First-principles data

HSE06 + spin-orbit coupling run on junction between In0.1875Ga0.8125As and Al0.1875Ga0.8125As on GaAs(001) finished: conduction band offset ΔE_c (positive if lower in In0.1875Ga0.8125As) = 0.314 eV, valence band offset ΔE_v (positive if lower in Al0.1875Ga0.8125As) = 0.186 eV, computed E_g(In0.1875Ga0.8125As) = 1.035 eV, computed E_g(Al0.1875Ga0.8125As) = 1.534 eV
HSE06 + spin-orbit coupling run on junction between In0.6875Ga0.3125As and In0.25Al0.75As0.4375Sb0.5625 on In0.75Al0.25As(001) finished: conduction band offset ΔE_c (positive if lower in In0.6875Ga0.3125As) = 1.21 eV, valence band offset ΔE_v (positive if lower in In0.25Al0.75As0.4375Sb0.5625) = -0.128 eV, computed E_g(In0.6875Ga0.3125As) = 0.405 eV, computed E_g(In0.25Al0.75As0.4375Sb0.5625) = 1.49 eV